Simulation summary

NaTlPdF6 (space group P-31c) by DFT-r2SCAN → unit cell volume 255.4 Å³, number of atoms in the cell 18
La4PtNi2Pd (space group Pmm2) by PET-OMat-S (machine-learned potential) → unit cell volume 195.2 Å³, number of formula units Z 1, volume per atom 24.40 Å³